* NaSnN (P63mc): r²SCAN+rVV10 volume of the conventional unit cell 104.3 Å³, number of atoms in the cell 6
* Li2VSiO5 (P4/nmm): r²SCAN+U volume of the conventional unit cell (Z = 2) 179.1 Å³, volume per atom 9.950 Å³
* C2 Hf2 N1 Ta1 (No. 44): hybrid DFT (HSE06) volume of the conventional unit cell (Z = 2) 140.2 Å³
* O10 Tl1 V4 (No. 12): DFT (r2SCAN) volume of the conventional unit cell (30 atoms) 405.9 Å³
* Hf1 N3 Ti2 (No. 164): DFT (r2SCAN) volume of the conventional unit cell (6 atoms) 61.56 Å³
* Al1 B1 Sb2 (No. 51): rev-vdW-DF2 volume of the conventional unit cell 209.6 Å³, number of atoms in the cell 8
* KSr4Hf3Ti2ON9 (P4/nmm): DFT (r2SCAN) volume of the conventional unit cell (40 atoms) 634.0 Å³, volume per atom 15.85 Å³
* Al1 Au4 In1 Sc6 (No. 139): PET-OMat-S (machine-learned potential) volume of the conventional unit cell 485.9 Å³, number of formula units Z 2
* Cs2 I6 U1 (No. 164): PET-OMat-S (machine-learned potential) volume of the conventional unit cell 462.3 Å³, number of formula units Z 1
* Ru2RhNiAl4 (Pmm2): r²SCAN+SOC volume of the conventional unit cell 103.2 Å³, number of atoms in the cell 8
* KNaLiAsS4 (I-4): DFT (LDA) volume of the conventional unit cell (16 atoms) 352.4 Å³, volume per atom 22.02 Å³
* C1 K7 N2 (No. 12): DFT (r2SCAN) volume of the conventional unit cell (Z = 4) 1961 Å³, volume per atom 49.03 Å³
* Ag1 La4 Mg1 Zn2 (No. 166): DFT (r2SCAN) volume of the conventional unit cell (hexagonal axes, Z = 3) 670.1 Å³, volume per atom 27.92 Å³
* Cu2TeBr6 (R-3): r²SCAN+rVV10 volume of the conventional unit cell (hexagonal axes, Z = 3) 748.2 Å³, volume per atom 27.71 Å³
* CuI (C2/m): vdW-DF-cx volume of the conventional unit cell 639.4 Å³, number of atoms in the cell 24
* Ca1 S4 Y2 (No. 119): r²SCAN+rVV10 volume of the conventional unit cell 336.7 Å³, number of formula units Z 2
* Co2 Lu1 Si6 Zr1 (No. 38): DFT (r2SCAN) volume of the conventional unit cell 304.0 Å³, number of formula units Z 2
* α-lithium nitride: DFT (LDA) volume of the conventional unit cell (4 atoms) 43.06 Å³
* Ga2 Ir1 Ru1 Y1 (No. 119): SOGGA volume of the conventional unit cell 173.3 Å³, number of formula units Z 2
* KCuHfTeS2 (Cmcm): DFT (r2SCAN) volume of the conventional unit cell (24 atoms) 609.1 Å³
* wurtzite InP (P63mc): PBE+D4 volume of the conventional unit cell 102.2 Å³, number of formula units Z 2
* As1 Br1 Cd1 Hg1 (No. 160): DFT (r2SCAN) volume of the conventional unit cell (hexagonal axes) 380.9 Å³, number of atoms in the cell 12
* F4 Ga1 Tl1 (No. 119): DFT (PBE) volume of the conventional unit cell (Z = 2) 228.5 Å³
* Bi1 Cu3 I1 O8 Se2 (No. 59): r²SCAN+rVV10 volume of the conventional unit cell 451.2 Å³, number of atoms in the cell 30
* CsCl3 (R-3m): DFT (PBEsol) volume of the conventional unit cell (hexagonal axes, 12 atoms) 570.8 Å³
* Mg1 Pt9 Sb2 (No. 123): DFT (r2SCAN) volume of the conventional unit cell 193.6 Å³, number of atoms in the cell 12
* WPtAg (P4/nmm): vdW-DF3-opt1 volume of the conventional unit cell 95.16 Å³, number of formula units Z 2
* Li3 Nb2 O6 W1 (No. 2): DFT (r2SCAN) volume of the conventional unit cell 453.6 Å³, number of atoms in the cell 48
* Au1 Pt1 (No. 166): MS-B86bl volume of the conventional unit cell (hexagonal axes) 95.41 Å³, number of formula units Z 3, volume per atom 15.90 Å³
* cubic Laves phase LaAl2 (Fd-3m): DFT (PBEsol) volume of the conventional unit cell (24 atoms) 523.7 Å³, volume per atom 21.82 Å³
* C2 Si1 Sn1 (No. 115): PET-MAD-S 1.6 (machine-learned potential) volume of the conventional unit cell 52.01 Å³, number of formula units Z 1
* Se2 Te1 Zn3 (No. 44): Stillinger-Weber (force field) volume of the conventional unit cell (Z = 2) 296.9 Å³